First-principles data

Formula	Space group	Functional	Result
Pb2(IO3)(PO4)	P21/c	r2SCAN	m*_DOS (electrons) 2.6 mₑ; conduction-band effective DOS at 300 K 1.1e+20 per cm³; energy offset of the second conduction band from the first 0.00 eV; m_h* 4.2 mₑ; DOS effective mass m*_DOS (holes) 8.7 mₑ; VB effective density of states at 300 K 6.4e+20 per cm³
Li₄CrSiO₆	C2, #5	r²SCAN+U	m*_DOS (electrons) 4.0 mₑ; conduction-band effective DOS at 300 K 2e+20 per cm³; energy of the next same-spin conduction band above the lowest conduction band 2.54 eV; E_CBM(opposite spin) − E_CBM 1.61 eV; m_h* 3.1 mₑ; DOS effective mass m*_DOS (holes) 1.9 mₑ
RbPbCuS₂	P2/c, #13	r²SCAN+rVV10	m*_DOS (electrons) 0.53 mₑ; conduction-band effective DOS at 300 K 9.7e+18 per cm³; energy offset of the second conduction band from the first 0.70 eV; m_h* 1.0 mₑ; DOS effective mass m*_DOS (holes) 1.7 mₑ; VB effective density of states at 300 K 5.3e+19 per cm³
KLi₂SrH₅	P4/mmm, #123	r2SCAN	m*_DOS (electrons) 1.7 mₑ; conduction-band effective DOS at 300 K 5.7e+19 per cm³; energy offset of the second conduction band from the first 2.02 eV; m_h* 0.55 mₑ; DOS effective mass m*_DOS (holes) 0.74 mₑ; VB effective density of states at 300 K 1.6e+19 per cm³